Simulation summary

Within r2SCAN and PBEsol+U, FeON (I4/mmm) is found to have an optical permittivity ε<sub>opt</sub> of 10.4, an ε<sub>ion</sub> of 24.7, a refraction index of 3.23, a Δn of 1.493, an optical reflectivity at photon energies below E<sub>g</sub> of 0.278 and a clamped-ion polarisability of 5.73 Å³ per formula unit.
Within DFT (r2SCAN), CaMg<sub>2</sub>Pd<sub>4</sub>Sn (R-3m) is found to have an abs. cross section per particle volume (small sphere in water, 400–700 nm) of 26 μm²/μm³ and an abs. cross section per particle volume (small sphere in water, 700–1350 nm) of 5.3 μm²/μm³.
The Mg<sub>Hf</sub>–Si<sub>Hf</sub> pair in monoclinic HfO<sub>2</sub> was studied in hybrid DFT (HSE06) (remark: some electrons of Mg_Hf–Si_Hf(-3) may be the host's own), where its magnetic moment (q = -3) equals 1 Bohr magnetons.
The C<sub>N</sub> defect in Y<sub>2</sub>InN (R-3m) (on 1 of 7 sublattice sites) was studied in hybrid DFT (HSE06), where its DOS near E<sub>F</sub> (about ±0.4 eV) equals 0.409 states/eV per atom.